compound  space group  functional  result
Li4CrSbPo2O12  No. 1  DFT (r2SCAN)  main component Vzz of the EFG tensor at Cr 4.50 ×10²¹ V/m²; asymmetry parameter η of the Cr EFG tensor 0.65; Cr quadrupolar coupling magnitude 16.3 MHz; highest nuclear quadrupole resonance frequency of chromium 8.71 MHz; main component Vzz of the EFG tensor at Sb -9.00 ×10²¹ V/m²; asymmetry parameter η of the Sb EFG tensor 0.07
PtTe4Cl  C2/m  r²SCAN+rVV10  main component Vzz of the EFG tensor at Cl -8.70 ×10²¹ V/m²; asymmetry parameter η of the Cl EFG tensor 0.84; Cl quadrupolar coupling magnitude 17.2 MHz; highest nuclear quadrupole resonance frequency of chlorine 9.54 MHz
HfTi4Se8  No. 166  DFT (r2SCAN)  main component Vzz of the EFG tensor at Hf 4.66 ×10²¹ V/m²; asymmetry parameter η of the Hf EFG tensor 0.00; Hf quadrupolar coupling magnitude 379 MHz; highest nuclear quadrupole resonance frequency of hafnium 81.3 MHz
Cs3Fe2Cl9  No. 164  r²SCAN+U+rVV10  main component Vzz of the EFG tensor at Fe 2.75 ×10²¹ V/m²; asymmetry parameter η of the Fe EFG tensor 0.00
KNaEuTaO5  No. 129  DFT (r2SCAN)  main component Vzz of the EFG tensor at K 2.10 ×10²¹ V/m²; asymmetry parameter η of the K EFG tensor 0.00; K quadrupolar coupling magnitude 3.06 MHz; highest nuclear quadrupole resonance frequency of potassium 1.53 MHz; main component Vzz of the EFG tensor at Na 0.76 ×10²¹ V/m²; asymmetry parameter η of the Na EFG tensor 0.00
RbAcSiS4  No. 11  r²SCAN+rVV10  main component Vzz of the EFG tensor at Si -1.31 ×10²¹ V/m²; asymmetry parameter η of the Si EFG tensor 0.86
Cs3In2PuBr9  No. 12  r²SCAN+U  main component Vzz of the EFG tensor at In 0.91 ×10²¹ V/m²; asymmetry parameter η of the In EFG tensor 0.22; In quadrupolar coupling magnitude 17.0 MHz; highest nuclear quadrupole resonance frequency of indium 2.82 MHz
VRu2Pt  No. 123  DFT (r2SCAN)  main component Vzz of the EFG tensor at V -0.55 ×10²¹ V/m²; asymmetry parameter η of the V EFG tensor 0.00; V quadrupolar coupling magnitude 0.691 MHz; highest nuclear quadrupole resonance frequency of vanadium 0.148 MHz; asymmetry parameter η of the Ru EFG tensor 0.94